TiNi/Ge(111) interface / r2SCAN / areal energy density of the interface 0.04 J/m^2
Tb$_{3}$ONSe$_{2}$ in #12, As$_\text{Se}$, 4i, frac. coords. 0.37 0 0.53, growth conditions minimizing the defect's E$_{form}$ / r2SCAN with HSE06 band edges (remark: further charges may be stable) / energy of formation for net charge 0 with the electron chemical potential at the VBM 1.43 eV / energy of formation for net charge -1 with the electron chemical potential at the VBM 2.59 eV
TaCu$_{2}$Al$_{5}$ in #139 / HISS / cell volume per atom 14.5 Å3/atom
Au$_{5}$Ag$_{6}$Ga, thin film exposing the (001) face, thickness ≈ 12 Å, indexed as {110} in the underlying tetragonal cell, Li substituted for the outermost Ag / HSE06 / E$_{vac}$ − E$_{F}$ 3.82 eV
La$_{2}$NiCu$_{3}$Ga$_{4}$ in #115 / r2SCAN / shear modulus 22.8 GPa / elastic modulus (E) 63.5 GPa / Poisson ratio (ν) 0.39 / volumetric mass density 7.39 g/cm³ / bulk modulus 94.8 GPa
TcClF$_{3}$ in #176 / r2SCAN+rVV10 / energy advantage of parallel spin alignment over the best alternative arrangement -45 meV per magnetic atom
KBa$_{2}$IO$_{6}$ in #148 / r2SCAN / energy separation ΔE to the next valence band 0.08 eV
TiWCSi in #160, (0001) biaxial strain, ε = -2.4% / PET-MAD-S 1.6 (machine-learned potential) / energy relative to the unstrained structure 11.18 meV per atom / average of the two in-plane principal stresses (tension taken as positive) -5.497 GPa